When GaCsSb3As (Pnma, orthorhombic) (temperature: 600, bands: hse06, carriers: electrons, doping: 19) is calculated with phonons at Γ and the response to a field (r²SCAN+rVV10), the relative permittivity ε_r (static, AMSET input) is 12.3 and the effective polar optical phonon energy ħω_po is 14 meV.
When cubic antiperovskite BiCa3N is calculated with phonons at Γ and the response to a field (r²SCAN), the relative permittivity ε_r (static, AMSET input) is 24.1 and the effective polar optical phonon energy ħω_po is 35 meV.
When Ba2AuP (Cmcm) is calculated with phonons at Γ and the response to a field (r²SCAN+rVV10), the relative permittivity ε_r (static, AMSET input) is 30.3 and the effective polar optical phonon energy ħω_po is 26 meV.
We ran phonons at Γ and the response to a field (r²SCAN+rVV10) on lithium zinc thiophosphate (I-4, tetragonal) and found that its relative permittivity ε_r (static, AMSET input) is 7.2 and its effective polar optical phonon energy ħω_po is 34 meV.
When ordered GeSe0.5S0.5 (Pmc2_1, orthorhombic) (temperature: 900, bands: hse06, carriers: electrons, doping: 19) is calculated with phonons at Γ and the response to a field (r²SCAN+rVV10), the relative permittivity ε_r (static, AMSET input) is 19.4 and the effective polar optical phonon energy ħω_po is 28 meV.
When antimony telluride (P-3m1, trigonal) (temperature: 600, bands: hse06, carriers: electrons, doping: 19) is calculated with phonons at Γ and the response to a field (r²SCAN+rVV10), the relative permittivity ε_r (static, AMSET input) is 97.1 and the effective polar optical phonon energy ħω_po is 18 meV.